Calculated properties

At the r2SCAN+rVV10 level, InKP [C2/m, no. 12] shows a shear modulus of 10.6 GPa, a Young's modulus of 28.6 GPa, a Poisson ratio of 0.35, a calculated density of 3.58 g/cm3, a bulk modulus −V(∂P/∂V) of 32.1 GPa and a universal anisotropy factor A_U of 16. At the r2SCAN+rVV10 level, Y6Te2S [C2/m, no. 12] shows a shear modulus of 36.0 GPa, a Young's modulus of 91.0 GPa, a Poisson ratio of 0.26, a calculated density of 5.57 g/cm3, a bulk modulus −V(∂P/∂V) of 63.7 GPa and a universal anisotropy factor A_U of 1.1.